DFT results

Q: What does r2SCAN meta-GGA give for Hf₆Ni₈Be₁₅ (space group Fm-3m, #225)?
A: The total magnetization per formula unit is 0.00 μB.

Task: estimate the DFT (PBEsol) result for VMn₂Sn (space group Ama2, #40) (remark: doubtful; another spin order may be lower).
Answer: magnetic moment 2.94 μB per formula unit